manganese silicon nitride (MnSiN2) (space group No. 33) was studied in MACE-MPA-0 (machine-learned potential), where its unit cell volume equals 177.5 Å³ and its number of atoms in the cell equals 16.